First-principles data

formula & space group & theory & unit cell volume (Z = 2) [Å³] \\
\hline
Ba$_3$CaBiTe$_2$Br & Immm, No. 71 & PET-OMat-S (machine-learned potential) & 667.1 \\